Calculated properties

Crystal & Symmetry & Functional & Result \\
\hline
Tl₂AgGeBr₅ & Cmc2₁, no. 36 & r2SCAN+rVV10 & calculated energy gap 2.12 eV \\
Ni3VS4 & P-43m & DFT-r2SCAN & position of the reflectivity dip 450 nm; reflectivity at the dip 34 % \\
CaCu₃Si₂ & C2/m, no. 12 & SevenNet-0 (machine-learned potential) & B0 85 GPa \\
Rb₂TlCl₅ & I4mm, no. 107 & DFT-HSE06 & calculated Eg (direct) 3.667 eV; optical transition energy (median) 10.26 eV \\